crystal & space group & theory & remark & result \\
\hline
Zn$_2$Al & Cmmm, no. 65 & DFT (r2SCAN) & - & unit-cell volume 180.3 Å³; number of formula units Z 4 \\
L10 CoPd & - & MACE-MPA-0 (machine-learned potential) & - & conventional cell volume (2 atoms) 26.82 Å³ \\
Pb4Fe3InO4(BO3)4 & P-1 & r²SCAN+U+rVV10 & - & cell volume V (28 atoms) 357.3 Å³; volume per atom 12.76 Å³ \\
BaCaCdCl$_6$ & P-31c, no. 163 & r²SCAN+rVV10 & - & conventional cell volume 541.1 Å³; number of formula units Z 2; volume per atom 30.06 Å³ \\
Mn2Ge3O8 & P4332 & r²SCAN+U & - & unit-cell volume 589.7 Å³; number of atoms in the cell 52 \\
CaSnTeO$_6$ & P312, no. 149 & hybrid DFT (HSE06) & - & unit cell volume (Z = 1) 121.1 Å³; volume per atom 13.46 Å³ \\
TiCrP$_8$ & C2, no. 5 & DFT (r2SCAN) & doubtful & cell volume V 327.0 Å³; number of atoms in the cell 20; volume per atom 16.35 Å³ \\
CrB$_4$ & Immm, no. 71 & DFT (PBEsol) & - & volume of the unit cell (Z = 2) 72.92 Å³ \\
Cu$_2$HgSiS$_4$ & I-42m, no. 121 & HISS & - & unit-cell volume 308.7 Å³; number of formula units Z 2 \\
Rh$_4$Pt$_2$P & P4/mmm, no. 123 & DFT (r2SCAN) & - & unit cell volume (7 atoms) 100.3 Å³; volume per atom 14.33 Å³ \\
Bi3SbS2Te4 & Cm & PET-OMat-S (machine-learned potential) & doubtful: it relaxed to a cell whose proportions differ from the given one's by over 8% & conventional cell volume 699.9 Å³; number of formula units Z 2 \\
K$_2$NaIrH$_6$ & Fm-3m, no. 225 & DFT (r2SCAN) & - & unit cell volume (Z = 4) 516.0 Å³ \\